C14 Laves phase MgZn$_2$; r2SCAN (remark: without LO-TO splitting); highest-frequency Γ mode without LO–TO splitting 269 cm-1
P6/mmm TiB2(10-12) on Immm Na2PtO2(010), fit 3; r2SCAN+rVV10 with HSE06 band edges (remark: this method failed a lab check: a barrier's change between two metals on one substrate); n-SBH 1.37 eV; p-SBH 1.82 eV
CoNi$_7$ (Fm-3m, cubic); r2SCAN; imaginary part of the interband dielectric function at 0.75 eV 35; imaginary part of the interband dielectric function at 1 eV 27; imaginary part of the interband dielectric function at 1.25 eV 29; imaginary part of the interband dielectric function at 1.5 eV 32; imaginary part of the interband dielectric function at 2 eV 23
Ga5AlP6 (P31m); PET-OMat-S+D3(BJ) (machine-learned potential); mean atomic volume 20.2 Å^3/atom
Li$_2$ZnGeO$_4$ (Pmn2$_1$, orthorhombic); r2SCAN; strongest IR peak position 440 cm-1; maximum IR mode intensity 624 km/mol; total IR intensity 3874 km/mol; highest infrared-active longitudinal optical mode frequency 803 cm-1
PdMg$_5$ (P-62m, hexagonal); BEEF-vdW; DOS within ~0.2 eV of E$_F$ 0.373 states/eV per atom
WGe2 on 3C-SiC(001); r2SCAN; interfacial energy 2.12 J/m2
Rb$_3$KNb$_4$(PO$_4$)$_8$ (P-1, triclinic); HSE06; enthalpy of formation -2.51 eV atom⁻¹
NaTl$_2$MnCl$_6$ (I4/m, tetragonal); r2SCAN+U+rVV10; saturation magnetisation μ_0M_s 0.19 T
SrCaSe$_2$ (R-3m, rhombohedral), temperature: 600 K; r2SCAN+rVV10; phonon thermal conductivity along the a axis 4.4 W/(m K); κ$_{lat}$ (b axis) 4.4 W/(m K); κ$_L$,c 4.5 W/(m K)
NaGaSn2Br6 (R3); r2SCAN+rVV10; DOS effective mass m$_d$* of the conduction band 4.2 m0; conduction band effective density of states N$_c$ at 300 K 2.2e+20 per cm³; ΔE to next CB 0.00 eV; effective mass (holes) 0.75 m0; hole density-of-states effective mass 0.76 m0; valence-band effective DOS at 300 K 1.6e+19 per cm³
YZr$_3$ (Pmmn, orthorhombic); r2SCAN; imaginary part of the interband dielectric function at 3 eV 15; imaginary part of the interband dielectric function at 5 eV 5.8
Ag3PtF7 (Cm); r2SCAN (remark: signs depend on the cell's orientation); SHG coefficient d$_{13}$ -10.6 pm/V; SHG coefficient d$_{11}$ -6.55 pm/V; SHG coefficient d$_{33}$ 4.82 pm/V; SHG coefficient d$_{31}$ 4.49 pm/V; SHG coefficient d$_{32}$ -0.94 pm/V; SHG coefficient d$_{12}$ -0.13 pm/V
RbLi2SbS4 (I-42m); r2SCAN+rVV10; DOS effective mass m$_d$* of the conduction band 0.71 m0; conduction band effective density of states N$_c$ at 300 K 1.5e+19 per cm³; ΔE to next CB 1.67 eV; effective mass (holes) 2.8 m0; hole density-of-states effective mass 4.3 m0; valence-band effective DOS at 300 K 2.3e+20 per cm³
HfZrIr$_2$ (Cmcm, orthorhombic); r2SCAN; mean atomic volume 18.1 Å^3/atom
GaAsS4 (I-4, no. 82); PBEsol (remark: doubtful); harmonic average of the effective mass of holes over crystal directions 0.849 m0
TiMoCN (P31m, trigonal), lattice fixed to that of HfMoCN; HSE06; DOS within ~0.4 eV of E$_F$ 0.378 states/eV per atom
Li$_3$Nd$_2$SmTe$_6$ (C2/m, monoclinic); HSE06 (remark: 4f levels left out); calculated minimum direct band gap 2.03 eV; calculated band gap in the presence of spin-orbit coupling 1.09 eV; calculated direct band gap with SOC 1.96 eV
BeZnPb$_2$Sb$_2$As$_2$ (P1, triclinic); PBEsol; DOS within ~0.4 eV of E$_F$ 0.180 states/eV per atom; isotropic shear modulus μ (Hill approximation) 24.40 GPa; E$_{Hill}$ 63.05 GPa; Γ-point frequency of the computational cell's topmost phonon branch 514.7 cm-1; ν$_{VRH}$ 0.292; polycrystalline longitudinal sound velocity 3.524 km s⁻¹
GaIn$_3$As$_3$Sb (Cm, monoclinic); r2SCAN; lowest optical-branch frequency at the BZ center (negative for an imaginary mode) 43.87 cm-1
YSc$_3$O$_6$ (Ia-3, cubic), magnesium at the yttrium position (Mg$_{Y}$); r2SCAN with HSE06 band edges; no. of unpaired electrons for defect charge +1 0.00; no. of unpaired electrons for defect charge 0 1; no. of unpaired electrons for defect charge -1 0.00
4H-SrMnO3 (P63/mmc); r2SCAN+U; ab-plane effective electron mass 3.5 m0; electron mass parallel to the c-axis 1.6 m0
ScNiZnAl (F-43m); r2SCAN; imaginary part of the interband dielectric function at 3 eV 14; imaginary part of the interband dielectric function at 5 eV 11
orthorhombic DyCrO$_3$; r2SCAN+U; max. phonon frequency 710 cm-1; arithmetic mean of the phonon frequencies 365 cm-1; θ$_D$ (from mean phonon frequency) 700 K; largest phonon DOS gap 86 cm-1; ZPVE 67.8 meV/atom; c$_v$ at 298 K 0.360 J/g·K